At the r2SCAN+D3(BJ) level, triclinic C10H16N2O2 (P-1) (under 1.5 GPa pressure) shows a longest distance from C to its first shell of neighbours of 1.396 Å and a change in volume of -7.997 %.